Calculated properties

1. InCrSbO6 (space group P4_2nm), at T = 300 K: r2SCAN+U lattice thermal conductivity (a) 13 W/(m K), lattice thermal conductivity (b) 13 W/(m K), lattice thermal conductivity (c) 13 W/(m K)
2. BaPtF (space group R-3m), at 600 K: r2SCAN lattice thermal conductivity (a) 3.8 W/(m K), lattice thermal conductivity (b) 3.8 W/(m K), lattice thermal conductivity (c) 1.4 W/(m K)
3. alpha-La2WO6, at T = 300 K: r2SCAN lattice thermal conductivity 1.5 W/(m K), isotopically pure lattice thermal conductivity 1.5 W/(m K), lattice thermal conductivity in 100 nm grains 1.2 W/(m K), lattice thermal diffusivity 0.69 mm²/s, isochoric heat capacity 2.17 MJ/(m³ K), heat capacity weighted anharmonic linewidth percent of frequency 3.8
4. Mg3CoO4 (space group Cmmm), at 300 K: r2SCAN+U lattice thermal conductivity (a) 28 W/(m K), lattice thermal conductivity (b) 26 W/(m K), lattice thermal conductivity (c) 31 W/(m K)